Computed values

hexagonal VCs3F8 [P63mc, #186] / r²SCAN+U / ΔHf: -2.9 eV atom⁻¹
tetragonal SnLaC [P4/nmm, #129] / MS2 / D(E) averaged from about 0.2 eV below to about 0.2 eV above EF: 0.607 states/eV per atom
orthorhombic Fe3NaO5 [Pnnm, #58] / r²SCAN+U / largest local spin moment inside an integration sphere: 3.94 μB / average spin splitting in the highest 1 eV of occupied states: 0.004 eV / avg. spin splitting (CBM to CBM + 1 eV): 0.002 eV / energy of the lowest competing magnetic order relative to the lowest altermagnetic order: 19 meV per magnetic atom
Ca2Pd4Sn3As [P-4m2] / r²SCAN (remark: metallic, and in good metals electrons carry most of the heat) / Pugh ratio (K/G): 8.72 / compressional wave velocity: 3.73 km/s / speed of sound (transverse waves): 1.18 km/s / Debye velocity: 1.34 km/s / Debye temperature θD: 143 K / amorphous limit of the lattice thermal conductivity: 0.43 W/(m·K)
Mn5O8 [C2/m] / r²SCAN+U / crystallographic density Dx: 4.89 g/cm³ / decomposition energy ΔEd (compound minus competing phases): 0 meV atom⁻¹; vs measured: density 4.85 g/cm³ (monoclinic, 293 K)
rhombohedral Ga2InGe [R-3m, #166] / r²SCAN / Drude plasma frequency: 8.70 eV / root-mean-square Fermi velocity: 12.0 ×10⁵ m/s / ρλ: 8.19 ×10⁻¹⁶ Ω m² / min. plasma freq.: 8.27 eV / ωp,max: 8.90 eV / electrical resistivity times electron mean free path (ρ·λ) for transport along the best axis: 7.84 ×10⁻¹⁶ Ω m²
hexagonal In9Ni2Ba [P6/mmm, #191] / r²SCAN / Ba-site Vzz: -0.06 ×10²¹ V/m² / asymmetry parameter η of the Ba EFG tensor: 0.00 / modulus of the barium nuclear quadrupole coupling e²Qq/h: 0.370 MHz / highest nuclear quadrupole resonance frequency of barium: 0.185 MHz / Ni-site Vzz: -0.87 ×10²¹ V/m² / asymmetry parameter η of the Ni EFG tensor: 0.00
rhombohedral Sb2Te2S [R-3m, #166], (01-111) surface plane, outermost layer Te, subsurface Sb / r²SCAN+rVV10 / mean in-plane tensile surface stress: 0.0 N/m
CoCr2SeS3 [Imm2], at 600 K / r²SCAN / phonon frequency below which 50% of the heat is carried for a grain size of 100 nm: 73 1/cm / phonon frequency below which 90% of the heat is carried for a grain size of 100 nm: 148 1/cm
tetragonal AgLaTe2 [P-421m, #113] / r²SCAN+rVV10 / energy above hull (E_hull): 85 meV atom⁻¹ / cohesive energy per atom: 4.25 eV atom⁻¹ / crystallographic density Dx: 6.33 g/cm³ / formation energy with SOC: -1.139 eV atom⁻¹
tetragonal GaZn2PN4 [I-4, #82], nitrogen-site carbon (C_N) / HSE / donor level (+/0) above Ev: 0.37 eV / donor ionization energy (+/0): 3.51 eV / acceptor ionization energy (0/-): 1.37 eV / acceptor level (0/-) below Ec: 2.51 eV
spinel Ti2MgO4 / WC / D(E) averaged from about 0.4 eV below to about 0.4 eV above EF: 0.581 states/eV per atom
P63/mmc Mg(0001) on Pnma NiSi(001) / r²SCAN+rVV10 / work per unit area to separate the interface into two free surfaces: 2.36 J/m^2 / shortest interfacial contact distance: 2.61 Å / Φ(Mg) − Φ(NiSi): -0.744 eV
rhombohedral AcLiNa2Br6 [R3, #146] / r²SCAN+rVV10 / energy above hull (E_hull): 83 meV atom⁻¹ / cohesive energy per atom: 3.60 eV atom⁻¹ / crystallographic density Dx: 4.09 g/cm³ / formation energy with SOC: -1.937 eV atom⁻¹
monoclinic PdNa2F4 [P21/c, #14] / GW (G0W0 from r²SCAN) / calculated band gap: 5.4 eV
Sn(100) [I41/amd] on NdCd(100) [Pm-3m] / r²SCAN+rVV10 / work per unit area to separate the interface into two free surfaces: 2.21 J/m^2 / shortest interfacial contact distance: 3.07 Å / Φ(Sn) − Φ(NdCd): 1.19 eV